Simulation summary

r2SCAN predicts that BaZn2AlSn (space group I4mm) has a CIELAB lightness of 79, an a* of -2, a yellowness (b*) of -1 and a CIE 1976 a,b chroma of 2.

r2SCAN gives TiPtGa2 (space group P4/mmm) a CIELAB lightness of 77, an a* of -1, a yellowness (b*) of 6 and a CIE 1976 a,b chroma of 6.

r2SCAN gives Ba$_2$Zn$_2$In intermetallic (space group C2/m, monoclinic) a CIELAB lightness of 77, an a* of -1, a yellowness (b*) of -1 and a CIE 1976 a,b chroma of 1.

r²SCAN+rVV10 predicts that AsP (space group R$\bar{3}$m, rhombohedral) has a CIELAB lightness of 76, an a* of -3, a yellowness (b*) of -4 and a CIE 1976 a,b chroma of 5.

r2SCAN gives Hf$_6$ZnGa$_2$ intermetallic (space group P$\bar{6}$2m, hexagonal) a CIELAB lightness of 80, an a* of -4, a yellowness (b*) of 7 and a CIE 1976 a,b chroma of 8.

r2SCAN gives Zr$_3$Ir intermetallic (space group I$\bar{4}$2m, tetragonal) a CIELAB lightness of 81, an a* of -1, a yellowness (b*) of 6 and a CIE 1976 a,b chroma of 6.

r²SCAN+U predicts that BaPuO$_2$ (barium plutonium oxide) (space group R$\bar{3}$m, rhombohedral) has a CIELAB lightness of 61, an a* of 9, a yellowness (b*) of 18 and a CIE 1976 a,b chroma of 21.

r2SCAN gives La$_2$RhCu intermetallic (space group P2$_1$/m, monoclinic) a CIELAB lightness of 77, an a* of 2 and a CIE 1976 a,b chroma of 2.

r2SCAN gives ZrRu$_3$B (zirconium ruthenium boride) (space group Pm$\bar{3}$m, cubic) a CIELAB lightness of 73, an a* of 3, a yellowness (b*) of -11 and a CIE 1976 a,b chroma of 11.

r2SCAN predicts that La3Ga (space group P21/m) has a CIELAB lightness of 85, an a* of -1, a yellowness (b*) of 0.00 and a CIE 1976 a,b chroma of 1.

r2SCAN gives YIr2Al2 (space group P4/nmm) a CIELAB lightness of 78, an a* of 4, a yellowness (b*) of -4 and a CIE 1976 a,b chroma of 6.

r2SCAN gives Ti$_3$MoIr$_2$ intermetallic (space group P4/mmm, tetragonal) a CIELAB lightness of 80, an a* of 2, a yellowness (b*) of 4 and a CIE 1976 a,b chroma of 4.

r2SCAN predicts that YMgZr intermetallic (space group Pmmn, orthorhombic) has a CIELAB lightness of 84, an a* of -1, a yellowness (b*) of 2 and a CIE 1976 a,b chroma of 2.

r2SCAN predicts that Sc$_2$SnSe (scandium tin selenide) (space group Pmmn, orthorhombic) has a CIELAB lightness of 74, an a* of 0.00, a yellowness (b*) of 3 and a CIE 1976 a,b chroma of 3.

r2SCAN gives Sc$_6$InGa$_2$ intermetallic (space group Immm, orthorhombic) a CIELAB lightness of 76, an a* of 2, a yellowness (b*) of 5 and a CIE 1976 a,b chroma of 6.

r2SCAN gives Rh2Zn11 (space group I-43m) a CIELAB lightness of 80, an a* of 0.00, a yellowness (b*) of 0.00 and a CIE 1976 a,b chroma of 0.00.

r2SCAN predicts that Zr$_2$N (zirconium nitride) (space group I4$_1$/amd, tetragonal) has a CIELAB lightness of 77, an a* of 0.00, a yellowness (b*) of 2 and a CIE 1976 a,b chroma of 2.

r2SCAN predicts that Mg$_5$Pd$_4$Al intermetallic (space group P4/mmm, tetragonal) has a CIELAB lightness of 87, an a* of 1, a yellowness (b*) of 4 and a CIE 1976 a,b chroma of 4.

r2SCAN predicts that LaIr$_2$Al$_2$ intermetallic (space group P4/nmm, tetragonal) has a CIELAB lightness of 78, an a* of 1, a yellowness (b*) of -4 and a CIE 1976 a,b chroma of 4.

r2SCAN gives Sr2NiPt3Si4 (space group P-4m2) a CIELAB lightness of 81, an a* of 0.00, a yellowness (b*) of 12 and a CIE 1976 a,b chroma of 12.

r2SCAN gives Sr2Au3In2 (space group Cmcm) a CIELAB lightness of 78, an a* of 0.00, a yellowness (b*) of 1 and a CIE 1976 a,b chroma of 1.

r2SCAN predicts that Sr$_3$Pd$_2$Zn$_3$ intermetallic (space group Cmcm, orthorhombic) has a CIELAB lightness of 83, an a* of -4, a yellowness (b*) of 4 and a CIE 1976 a,b chroma of 6.

r2SCAN gives Nb$_6$SnTe (niobium tin telluride) (space group Pm$\bar{3}$, cubic) a CIELAB lightness of 81, an a* of -2, a yellowness (b*) of 2 and a CIE 1976 a,b chroma of 3.

r2SCAN predicts that Ti$_4$WGa$_3$ intermetallic (space group I4/mmm, tetragonal) has a CIELAB lightness of 78, an a* of 2, a yellowness (b*) of 0.00 and a CIE 1976 a,b chroma of 2.

r2SCAN predicts that YMgCuAg intermetallic (space group F$\bar{4}$3m, cubic) has a CIELAB lightness of 78, an a* of 11, a yellowness (b*) of 24 and a CIE 1976 a,b chroma of 27.

r2SCAN predicts that SrAgGaGe$_2$ (strontium silver gallium germanide) (space group I$\bar{4}$m2, tetragonal) has a CIELAB lightness of 79, an a* of -5, a yellowness (b*) of 1 and a CIE 1976 a,b chroma of 5.

r2SCAN predicts that LaY$_2$Cu$_4$Ga$_2$ intermetallic (space group C2/m, monoclinic) has a CIELAB lightness of 82, an a* of 0.00, a yellowness (b*) of 15 and a CIE 1976 a,b chroma of 15.

r2SCAN gives Ti$_8$ON$_3$ (space group C2/m, monoclinic) a CIELAB lightness of 76, an a* of -1, a yellowness (b*) of 4 and a CIE 1976 a,b chroma of 4.